Calculated properties

Pd3Si (space group P4_2/n, No. 86) | r²SCAN | shear modulus 39 GPa | Young's modulus 109 GPa
AlCl3 (aluminum chloride) (space group C2/m, No. 12) | r²SCAN+rVV10 | shear modulus 14.4 GPa | Young's modulus 36.0 GPa | Poisson ratio 0.25 | density 2.51 g/cm³ | hydrostatic bulk modulus 19.8 GPa | universal anisotropy index 4.6; vs observed: density = 2.44 g/cm³ (D015)
Al2OTi3 (space group P4_132, No. 213) | r²SCAN | shear modulus 112 GPa | Young's modulus 271 GPa
Rb2Mn3S4 (space group Ibam) | r²SCAN+rVV10 | shear modulus 18.8 GPa | Young's modulus 47.3 GPa | Poisson ratio 0.26 | density 3.56 g/cm³ | hydrostatic bulk modulus 32.2 GPa | universal anisotropy index 0.10; vs observed: density = 3.37 g/cm³ (orthorhombic, Cs2Mn3S4 type, single crystal, pycnometry)
BaFLaS2 (space group P4/nmm, No. 129) | r²SCAN+rVV10 | shear modulus 17.3 GPa | Young's modulus 47.1 GPa | Poisson ratio 0.36 | density 4.64 g/cm³ | hydrostatic bulk modulus 55.9 GPa | universal anisotropy index 3.1
TaV4W (space group F-43m, No. 216) | r²SCAN | shear modulus 94.7 GPa | Young's modulus 250 GPa | Poisson ratio 0.32 | density 10.9 g/cm³ | hydrostatic bulk modulus 233 GPa | universal anisotropy index 0.00
La4Pt2Rh (space group C2/m, No. 12) | r²SCAN | shear modulus 15.1 GPa | Young's modulus 40.9 GPa | Poisson ratio 0.35 | density 8.49 g/cm³ | hydrostatic bulk modulus 44.1 GPa | universal anisotropy index 0.96
Ni2Si2Tb (space group I4/mmm, No. 139) | r²SCAN | shear modulus 78.4 GPa | Young's modulus 200 GPa | Poisson ratio 0.27 | density 7.45 g/cm³ | hydrostatic bulk modulus 147 GPa | universal anisotropy index 0.19
double perovskite BiLaO6Sr2 | r²SCAN | shear modulus 53 GPa | Young's modulus 139 GPa
Zr6PtAs2 (space group P-62m) | r²SCAN | shear modulus 69.8 GPa | Young's modulus 178 GPa | Poisson ratio 0.28 | density 8.15 g/cm³ | hydrostatic bulk modulus 134 GPa | universal anisotropy index 0.11
GeNb2V3 (space group P6_3/mmc, No. 194) | r²SCAN | shear modulus 69.7 GPa | Young's modulus 186 GPa | Poisson ratio 0.34 | density 7.60 g/cm³ | hydrostatic bulk modulus 191 GPa | universal anisotropy index 0.34
AgInRuSc (space group F-43m, No. 216) | r²SCAN | shear modulus 25.9 GPa | Young's modulus 72.9 GPa | Poisson ratio 0.41 | density 8.69 g/cm³ | hydrostatic bulk modulus 130 GPa | universal anisotropy index 13